Within r²SCAN+rVV10, Cl3LiPb in R3c, No. 161 (anion: Cl) is found to have an energy of hydrolysis to HCl of 0.60 eV per H₂O.